Computed values

## Cd₂SSe (P4/mmm)
r²SCAN results
cell volume: 87.05 Å³
number of formula units Z: 1